Simulation summary

When the (11$\bar{2}$0) surface of Be$_2$BiI in P3m1, trigonal (6.2 Å thick layer) is calculated with HSE06+D3(BJ) (remark: doubtful: the cells may differ in a second way, such as a distortion that only some of them made, so their differences needn't come from the stated change), the calculated smallest direct gap is 0.584 eV.
We ran r²SCAN on TiVGaC in P$\bar{3}$m1, trigonal and found that its net magnetic moment μ is 0.0 Bohr magnetons per atom.